{"compound": "skutterudite As3Rh", "method": "r²SCAN", "unit cell volume (Z = 8) [Å³]": 614.1}